First-principles data

## Cs2TlGaF6 (cesium thallium gallium fluoride) (space group P-3m1)
r2SCAN results
formation energy from the elements: -2.79 eV atom⁻¹

## BeHfO3 (beryllium hafnium oxide) (space group Pnma)
HSE06 results
formation energy from the elements: -3.06 eV atom⁻¹

## Li13Pb3 (space group R-3m)
r2SCAN results
formation energy from the elements: -0.30 eV atom⁻¹

## MgIr3B (magnesium iridium boride) (space group Pm-3m)
r2SCAN results
formation energy from the elements: -0.30 eV atom⁻¹

## TlCu2Te2 (thallium copper telluride) (space group I4/mmm)
HSEsol results
formation energy from the elements: -0.22 eV atom⁻¹
lab value: formation enthalpy -92 kJ/mol (298 K, EMF)

## RbAu2Br3 (space group Imm2)
r2SCAN+rVV10 results
formation energy from the elements: -0.67 eV atom⁻¹

## ZrW2TiSi4 (zirconium tungsten titanium silicide) (space group Pmm2)
LDA results
remark: doubtful: it includes the strain energy of another functional's geometry
formation energy from the elements: -0.31 eV atom⁻¹

## Sr2C3ON4(CO3) (space group P1)
r2SCAN+rVV10 results
formation energy from the elements: -1.36 eV atom⁻¹

## Ni3Tl2S2 (nickel thallium sulfide) (space group R-3m)
PBE results
formation energy from the elements: -0.28 eV atom⁻¹

## Y2B3H (space group R-3m)
r2SCAN results
formation energy from the elements: -0.62 eV atom⁻¹

## A15 Ta3Sn
PET-MAD-S 1.6 (machine-learned potential) results
formation energy from the elements: -0.08 eV atom⁻¹

## LiGeBO4 (space group P63)
r2SCAN+rVV10 results
formation energy from the elements: -2.20 eV atom⁻¹

## trisodium phosphate (Na3PO4) (space group Pmn2_1)
r2SCAN results
formation energy from the elements: -2.36 eV atom⁻¹
lab value: Na3PO4 (P-421c): formation enthalpy -460 kcal/mol (298 K)

## Si(CN)F3 (space group R3m)
r2SCAN+D4 results
formation energy from the elements: -1.98 eV atom⁻¹

## CsTlY2Te4 (cesium thallium yttrium telluride) (space group P2/m)
r2SCAN+rVV10 results
formation energy from the elements: -1.42 eV atom⁻¹

## CuFeO(PO4) (space group C2/c)
r2SCAN results
formation energy from the elements: -1.77 eV atom⁻¹

## Sc7Zr3Si6 (scandium zirconium silicide) (space group P-62m)
r2SCAN results
formation energy from the elements: -0.82 eV atom⁻¹

## shandite-type Ni3Sn2S2 (space group R-3m)
PET-OMat-S (machine-learned potential) results
formation energy from the elements: -0.40 eV atom⁻¹

## copper(I) chloride (CuCl) (space group I4/m)
r2SCAN results
formation energy from the elements: -0.52 eV atom⁻¹
lab value: CuCl (nantokite, F-43m): formation enthalpy -137.2 kJ/mol (298 K)

## Sr2ZnN2 (strontium zinc nitride) (space group I4/mmm)
rev-vdW-DF2 results
formation energy from the elements: -0.74 eV atom⁻¹

## Zr-Nb-Tc compound ZrNbTc2 (space group Fm-3m)
r2SCAN results
formation energy from the elements: -0.43 eV atom⁻¹

## LaYTe (lanthanum yttrium telluride) (space group I4/mmm)
PBE results
formation energy from the elements: -0.95 eV atom⁻¹

## potassium tin tribromide (KSnBr3) (space group P2_1/m)
r2SCAN+rVV10 results
formation energy from the elements: -1.29 eV atom⁻¹

## Li2AgB2 (space group P-6m2)
r2SCAN results
formation energy from the elements: -0.10 eV atom⁻¹